1. CaSO₄ in I4₁/a: r2SCAN unit-cell volume (24 atoms) 273.1 Å³
2. FeF2 in P-31m: r²SCAN+U conventional cell volume 108.8 Å³, number of formula units Z 3